formula, space group, method, remark, result
PtMn, R-3m, PBEsol, not the ground state, "unit-cell volume (hexagonal axes, Z = 3) 86.62 Å³"
molybdenum tungsten selenide Mo3WSe8, R3m, GFN1-xTB (tight binding), doubtful: it relaxed to a cell whose proportions differ from the given one's by over 8%, unit cell volume (hexagonal axes) 706.3 Å³; number of formula units Z 3